DFT results

crystal & case & functional & surface electron affinity [eV] \\
\hline
pyrite-type magnesium ditelluride & (1 1 0) face, Te-terminated, with Mg (out of Mg2Te2) and Te beneath, from the bulk band edges & r²SCAN+rVV10 & 4.18 \\